Ag5 Al1 (space group P$\bar{6}$2m) | r²SCAN | E$_{form}$ -0.03 eV per atom
Fe1 Ge1 Nb4 (space group P4/mcc) | r²SCAN | occupation n_4d per Nb atom 4.2 | centroid of the occupied Nb 4d PDOS (E$_{F}$ = 0) -2.05 eV | occupation n_3d per Fe atom 6.7 | centroid of the occupied Fe 3d PDOS (E$_{F}$ = 0) -2.47 eV | occupation n_4s per Ge atom 1.2 | centroid of the occupied Ge 4s PDOS (E$_{F}$ = 0) -9.56 eV
SrCa2Ag (space group P4mm) | r²SCAN | cohesive energy (E$_{coh}$) 2.33 eV per atom | D$_{calc}$ 3.15 g/cm3
Bi3 Hf1 La1 (space group Pbcm) | r2SCAN+rVV10 | mean Bader charge on lanthanum atoms 1.47 e | mean Bader charge on hafnium atoms 1.28 e | mean Bader charge on bismuth atoms -0.92 e
F5 Fr2 Mo1 O1 (space group I4mm) | r2SCAN+U | E_above_hull 0.0 meV per atom | D$_{calc}$ 5.34 g/cm3 | E$_{form}$ (SOC) -2.844 eV per atom
HfIr2Pd (space group P4/mmm) | r²SCAN | calculated electronic band gap E$_{g}$ with SOC included 0.00 eV
YSc2RhAl3Si2 (space group Amm2) | r²SCAN | density of states at the Fermi level 0.29 per eV per atom
Al4 Cu1 Ni2 (space group R3m) | r²SCAN | lattice constant a 2.747 Å | unit-cell parameter c 42.52 Å | D$_{calc}$ 5.177 g/cm3 | mean NN distance 2.464 Å
Cu2 La1 Zn4 (space group I4/mmm) | r²SCAN | width of the hyperbolic frequency range 0.00 eV | mean imaginary dielectric constant ε₂ due to interband transitions at wavelengths of 800 to 2500 nm 35
B1 Ba2 Ga2 Ir2 (space group C2/m) | r²SCAN | stiffness coefficient c$_{46}$ 0.2 GPa
V4 W1 (space group R$\bar{3}$m), at 12 gigapascals | GGA-PBEsol | calculated energy gap 0.00 eV
BaSrTa2O7 (space group Immm), at 600 K | r²SCAN | phonon thermal conductivity 2.5 W/(m·K) | isotope-pure lattice thermal conductivity (LTC) 2.5 W/(m·K) | lattice thermal conductivity of a polycrystal with 100 nm grains 2.2 W/(m·K) | lattice component of thermal diffusivity 0.93 mm²/s | ρc_v 2.68 MJ/(m³ K) | heat-capacity-weighted anharmonic linewidth-to-frequency ratio in percent 5.9